DFT results

Compound & Symmetry & Theory & Unit cell volume [Å³] & Number of atoms in the cell \\
\hline
NaCuO2 & Cmcm & r2SCAN+rVV10 & 201.0 & 16 \\